Computed values

r²SCAN+rVV10 gives P3221 SiO2(10-10) on P2/c YTaO4(001) a minimum atom–atom distance between film and substrate of 1.62 Å. r²SCAN+rVV10 shifted to the HSE06 gap gives C₁₀H₈O₄ in P1̄ a theoretical absorption onset energy minus bandgap of 0.31 eV, an E_onset (direct absorption, α = 10/μm) of 3.32 eV, a direct-transition absorption coefficient α(589 nm) of 0.00 per μm and an ideal solar cell efficiency for a 0.5 μm thick absorber with direct absorption only of 4.4 %.